Calculated properties

- CdPbGeO4 (Pmc21), +0.8% (100) biaxial strain: r²SCAN mean atomic volume 14 Å3/atom
- Li2TlAlSe4 (I-4): r2SCAN+rVV10 mean atomic volume 25 Å3/atom
- Al4PBiSb2 (I-42m): r²SCAN mean atomic volume 28 Å3/atom
- Sc2PBi (P63/mmc), at 2 gigapascals: HSE06 mean atomic volume 22 Å3/atom
- Ba2InTeS5 (Cmc21): r2SCAN+rVV10 mean atomic volume 27 Å3/atom
- ScV2B6 (P6/mmm), P6/mmm-type order, 42% pairs of dissimilar atoms: AM05 mean atomic volume 8 Å3/atom
- BaPdGa2Ge (I4mm): r²SCAN mean atomic volume 22 Å3/atom
- barium nitride (P-3m1): SOGGA mean atomic volume 28 Å3/atom